crystal; symmetry; case; functional; result
orthorhombic PZO; -; scandium dopant on a zirconium site; r2SCAN, against HSE06's band edges; "trap depth of the deepest defect level, relative to the nearest band edge 0.37 eV; acceptor ionisation energy (EA − EV) 0.37 eV"
indium aluminum nitride (InAlN2); Pmc2_1; cobalt interstitial; r2SCAN, against HSE06's band edges; trap depth of the deepest defect level, relative to the nearest band edge 1.06 eV